Computed values

KCa₄GdF₁₂ [P1, no. 1] by a learned potential, on a structure that the potential relaxed and DFT didn't → volume of the MLFF-optimized structure without DFT optimization 13.74 Å3/atom, formation energy from a machine-learning potential on its own relaxed structure without DFT relaxation -4.064 eV/atom, machine-learned force field energy above the hull of competing phases (MLFF-optimised geometry, not optimised by DFT) 100 meV atom⁻¹
MnAl₁₂ [Im3̄, no. 204] by DFT (r2SCAN) → compression modulus 82 GPa
Fe₇Pt [P4/mmm, no. 123] by EAM (force field) → GH 88.92 GPa, VRH Young's modulus 233.0 GPa, single-crystal elastic constant C11 354.2 GPa, single-crystal elastic constant C12 93.70 GPa, single-crystal elastic constant C13 169.4 GPa, single-crystal elastic constant C33 267.2 GPa
Na₂Os₂O₇ [Imma, no. 74] by hybrid DFT (HSE06) → computed band gap 0.7 eV
(311)-oriented cubic CdIn₂S₄ surface by DFT (r2SCAN) → surface energy σ 0.5 J/m2
amorphous Sn₂₇.₃Mg₆.₈Ga₁.₈O₆₄.₁ by r2SCAN+rVV10 (remark: a learned potential made the glass) → mass density (ρ) 6.05 g/cm^3
Ga4Bi3As [P-43m] by r2SCAN+rVV10 → distance between the nearest gallium and arsenic atoms 2.52 angstrom, distance between the nearest gallium and bismuth atoms 2.71 angstrom
Ag₂HgSiS₄ [Pmn2₁, no. 31], conduction-band electrons by HSE06 with spin–orbit coupling → highest power factor normalised by the relaxation time at 300 K 1.9 ×10¹⁰ W/(m K² s), highest power factor normalised by the relaxation time at 600 K 5.1 ×10¹⁰ W/(m K² s), highest power factor normalised by the relaxation time at 900 K 9.2 ×10¹⁰ W/(m K² s)
Gd2OSe2 [Pnma], at 600 K by DFT (r2SCAN) → upper cut-off frequency enclosing 50% of the integrated spectral thermal conductivity κ(ω) 41 1/cm, upper cut-off frequency enclosing 90% of the integrated spectral thermal conductivity κ(ω) 140 1/cm
Ga3AsSe3 [Cm], electrons by r2SCAN with spin–orbit coupling (remark: The undoped crystal's own electrons and holes change the coefficient by 10 μV/K or more up to 10¹⁸ per cm³ at 900 K, and the second set's often at heavier doping and lower temperature too. Those values hang on the gap, and on giving electrons and holes the same relaxation time. r2SCAN usually makes a gap too narrow. HSE06 gives these bands a gap of 1.31 eV) → 600 K Seebeck coefficient when doped to 1e+18 carriers per cubic centimeter -344 μV K⁻¹, 600 K Seebeck coefficient when doped to 1e+19 carriers per cubic centimeter -172 μV K⁻¹, 600 K Seebeck coefficient when doped to 1e+20 carriers per cubic centimeter -104 μV K⁻¹
klockmannite CuSe by DFT (r2SCAN) → unscreened free-carrier plasma energy ħω_p 3.27 eV, lowest principal unscreened plasma frequency 1.43 eV, position of the lowest plasmon resonance 1.60 eV, energy width of the transparent range above the plasmon 0.00 eV, opaque-surface solar absorptance α_sol 60 %, luminous transmittance of a 10 nm thick film 45 %
V₂Ir [Fd3̄m, no. 227] by PBEsol+DMFT → largest persistent d-electron local moment in the paramagnet 0.129 μB, largest instantaneous d-shell magnetic moment 1.817 μB, quasiparticle mass renormalisation 1.210